We ran HSE06 on Ba2LaTaO6 (barium lanthanum tantalum oxide) [R-3, no. 148] and found that its volume of the unit cell (hexagonal axes, Z = 3) is 483.0 Å³.